{"compound": "Sc1 Y3", "space_group": "P63/mmc", "method": "DFT-r2SCAN", "free-carrier plasma energy without interband screening [eV]": 2.65, "minimum Drude plasma frequency over polarization directions [eV]": 2.23, "lowest bulk plasmon energy [eV]": 6.92, "−Re(ε)/Im(ε) at a wavelength of 633 nm": 0.00, "solar absorptance α_s (opaque) [%]": 45, "VLT (10 nm film) [%]": 26}
{"compound": "Ag2 S3 Sb1", "space_group": "Imm2", "method": "r2SCAN+rVV10", "imaginary part of the interband dielectric function at 3 eV": 4.5, "imaginary part of the interband dielectric function at 5 eV": 6.3}
{"compound": "Ba8 In8 O19", "space_group": "Cm", "system": "Cl replacing O, site multiplicity 4, Wyckoff letter b, coordinates 0.28, 0.39, 0.22", "method": "r2SCAN with HSE06 band edges", "remark": "further charges may be stable", "transition level (+1/-1) above E_v [eV]": 2.20}
{"compound": "Br1 F2 Li1 Pb1", "space_group": "Cmcm", "method": "r2SCAN + spin-orbit coupling", "spin splitting of the valence band [meV]": 0.00, "linear spin-splitting coefficient for holes [eV Å]": 0.00, "spin splitting Δ_CB [meV]": 0.00, "linear spin-splitting coefficient of the conduction band [eV Å]": 0.00}
{"compound": "NiRh5Ir6", "space_group": "Immm", "method": "DFT-r2SCAN", "net magnetic moment μ [μB/atom]": 0.14}
{"compound": "Rb11 Sb1 Te4", "space_group": "I4/m", "system": "(2 1 1) surface plane", "method": "r2SCAN+rVV10", "depth of the valence band maximum below the vacuum level in semilocal DFT [eV]": 2.03, "surface semilocal EA [eV]": 1.01}
{"compound": "Rb2Ni(SeO4)2·6H2O", "space_group": "P21/c", "method": "r2SCAN+U", "VB effective density of states at 300 K [per cm³]": 3.1e+20, "energy separation to the next valence band of the same spin [eV]": 0.00, "depth of the opposite-spin valence-band top below the VBM [eV]": 0.33}
{"compound": "Co3 Hf1 P2", "space_group": "C2/m", "method": "DFT-r2SCAN", "electronic DOS at the Fermi energy [per eV per atom]": 0.33}
{"compound": "Bi1 O6 V1 Zn2", "space_group": "P-1", "system": "F replacing O, 2i Wyckoff site with reduced coordinates (0.36, 0.19, 0.49)", "method": "r2SCAN with HSE06 band edges", "remark": "further charges may be stable", "N_unpaired (q = +1)": 0.00, "N_unpaired (q = 0)": 1}
{"compound": "tetragonal Cu3SnS4", "system": "119Sn Mössbauer spectrum", "method": "DFT-r2SCAN", "isomeric shift of Sn referred to CaSnO3 or SnO2 [mm/s]": 1.67, "nuclear quadrupole splitting of Sn [mm/s]": 0.02, "EFG V_zz (Sn) [×10²¹ V/m²]": -0.20, "EFG asymmetry parameter η at the Sn site": 0.00}
{"compound": "Ba3 Fe2 O9 Y1", "space_group": "P3m1", "method": "r2SCAN+U", "opposite-spin valence band edge below the VBM [eV]": 0.54, "opposite-spin conduction band edge above the CBM [eV]": 0.48}
{"compound": "β-niobium hemicarbide", "experiment": "NbC0.5 (alloy, rhombic): Debye temperature 662 K (calorimetric)", "method": "DFT-r2SCAN", "remark": "metallic, and in good metals electrons carry most of the heat", "κ_e (Wiedemann–Franz, 300 K) [W/m-K]": 20, "B/G": 1.99, "longitudinal wave velocity [km/s]": 7.33, "v_t [km/s]": 4.02, "mean sound velocity v_m [km/s]": 4.48, "Debye temperature θ_D [K]": 553, "κ_ph,min [W/m-K]": 1.5}
{"compound": "Al1 Mn2 Mo1", "space_group": "P4/mmm", "method": "DFT-r2SCAN", "unscreened plasma frequency [eV]": 3.81, "RMS Fermi velocity [×10⁵ m/s]": 3.73, "bulk resistivity × electron mean free path [×10⁻¹⁶ Ω m²]": 14.1, "minimum plasma energy ħω_p [eV]": 3.69, "largest principal value of ω_p [eV]": 4.04, "figure of merit ρλ along the optimal transport axis [×10⁻¹⁶ Ω m²]": 13.8}
{"compound": "β-tungsten monoboride", "space_group": "Cmcm", "method": "DFT-r2SCAN", "free-carrier plasma energy without interband screening [eV]": 7.44, "minimum Drude plasma frequency over polarization directions [eV]": 6.65, "−Re(ε)/Im(ε) at a wavelength of 633 nm": 0.32, "solar absorptance α_s (opaque) [%]": 33, "VLT (10 nm film) [%]": 19, "bandwidth of hyperbolic dispersion [eV]": 0.00}
{"compound": "tellurium(IV) oxide", "space_group": "Fdd2", "system": "Mn replacing Te", "method": "r2SCAN with HSE06 band edges", "N_unpaired (q = -3)": 4}
{"compound": "Hf9 Mo4 Si1", "space_group": "P63/mmc", "system": "(10-10) surface plane", "method": "DFT-r2SCAN", "surface energy σ [J m⁻²]": 2.18}